We ran r²SCAN on FeCo [P4mm] and found that its energy above hull is 45 meV/atom, its cohesive energy is 4.87 eV/atom, its states at Fermi level is 0.43 per eV per atom, its unenhanced Sommerfeld coefficient is 2.04 mJ/(mol K²) and its density is 8.35 g/cm³. In the lab, FeCo (wairauite, Pm-3m) shows a density of 8.2 g/cm³.
When Sr3In3Al [C2/m] is calculated with r²SCAN, the energy above hull is 15 meV/atom, the cohesive energy is 2.82 eV/atom, the states at Fermi level is 0.63 per eV per atom, the unenhanced Sommerfeld coefficient is 10.50 mJ/(mol K²) and the density is 4.64 g/cm³.